formula & space group & functional & remark & excess enthalpy over a mechanical mixture of Pm$\bar{3}$m LaPb$_{3}$ and Pm$\bar{3}$m LaPd$_{3}$ [meV per atom] \\
\hline
tetragonal LaPd$_{2}$Pb & P4/mmm, tetragonal & PET-OMAD-S (machine-learned potential) & doubtful: the cell and its end members may not have kept one structure & -8.797 \\